First-principles data

Cl3 K1 V1 (space group P63/mmc, No. 194); r2SCAN+U+rVV10; unit-cell volume 243.3 Å³; number of atoms in the cell 10
NbAl5 (space group P-3m1); DFT-r2SCAN; conventional cell volume (Z = 2) 198.7 Å³
Mo1 O8 Ta2 V1 (space group Cm, No. 8); PET-OMat-S (machine-learned potential); unit cell volume 333.0 Å³; number of atoms in the cell 24
Ag1 Ru1 Y2 (space group P4/mmm, No. 123); DFT-r2SCAN; volume of the unit cell (4 atoms) 87.00 Å³
Ta5Mo (space group Cmmm); MACE-MPA-0 (machine-learned potential); cell volume V 213.0 Å³; number of formula units Z 2
CaCl2 (space group R-3m); DFT (LDA); unit cell volume (hexagonal axes) 226.1 Å³; number of formula units Z 3; volume per atom 25.12 Å³
Nb1 Ni3 (space group P63/mmc, No. 194); MACE-MPA-0 (machine-learned potential); unit cell volume 99.52 Å³; number of formula units Z 2
Rb2 Se4 Ta1 Tl1 (space group I-42m, No. 121); DFT (LDA); unit-cell volume 493.6 Å³; number of formula units Z 2